Computed values

Pd6GaBi (space group No. 123) by r2SCAN → DOS(EF) 0.27 per eV per atom
CaYAl3O7 (space group No. 4) by r2SCAN → energy above the convex hull 30 meV atom⁻¹, cohesive energy (E_coh) 6.50 eV per atom, density 3.59 g cm⁻³
Y2RuIrIn (space group Imm2) by r2SCAN → plasma energy 3.24 eV, Fermi-surface rms average of vF 4.13 ×10⁵ m/s, ρλ 20.9 ×10⁻¹⁶ Ω m², smallest intraband plasma frequency 3.16 eV, ħω_p (max) 3.30 eV, resistivity–mean free path product along the best axis 19.7 ×10⁻¹⁶ Ω m²
Cs2Ag2USe4 (space group C2/m) by r²SCAN+rVV10 → mean atomic volume 29.6 A^3/atom
TmCuB5O10 (space group No. 72), T = 600 K by r2SCAN → median speed of heat-carrying phonons along the lowest-κ direction 2.3 km s⁻¹, median lifetime of the phonons responsible for heat conduction along the hardest heat-flow direction 2.8 ps
Yb3Si5/AlN (000-1) interface by r²SCAN with HSE06 band edges (remark: this method failed its lab check) → electron Schottky barrier 2.54 eV, hole Schottky barrier 3.07 eV
Mn3N2 (space group No. 139), biaxially strained by -1% in the (001) plane by r2SCAN (remark: not the ground state) → net magnetization 1.77 μ_B/atom
C10H12CdO8 (space group No. 15) by r²SCAN+rVV10 → b-axis hole effective mass 2.4 m_e
Ta2Fe3Ge (space group No. 194) by phonons alone in PBEsol, with the spins held in order, at 300 K → phonon-limited electron MFP at room temperature 1.6 nm, phonon-limited electrical resistivity at room temperature 152.56 μΩ cm
Rh2PdAl8 (space group No. 2) by r2SCAN → mean Bader basin volume V_Bader of Rh 32.9 Å^3, mean Bader basin volume V_Bader of Pd 27.1 Å^3
CaSb2F8 (space group C2/m), neutral F vacancy, site 4i at 0.39 0 0.08, F-rich by r²SCAN+rVV10 → defect formation energy (no ionic relaxation) 5.10 eV, change in total magnetic moment 1 μ_B
Pt5Cu4Al (space group No. 123) by r2SCAN → mean Bader charge on platinum atoms -0.76 e, mean Bader charge on copper atoms 0.39 e, mean Bader charge on aluminum atoms 2.25 e
CuBSe2 (101) covered by Ca2SiO4 (010) by r²SCAN+rVV10 → work of separation 1.33 J/m2, minimum distance across the interface d_min 1.38 Å, interface dipole barrier -3.20 eV
Cs9MgI11 (space group No. 173) by diffusion Monte Carlo on cohesion (with LDA's fixed nodes) → atomisation energy per atom calculated with diffusion QMC 2.80 eV per atom
Cu0.25Ag1.75CdSiS4 (space group No. 31), randomly substituted solid solution by r2SCAN → mixing enthalpy 5.0 meV atom⁻¹, symmetric Margules parameter W 0.182 eV per shared site, density 4.50 g cm⁻³, relative excess volume V^E/V_Vegard -0.1 %
BiInO3 (space group No. 62) by HSE06 → calculated smallest direct gap 3.82 eV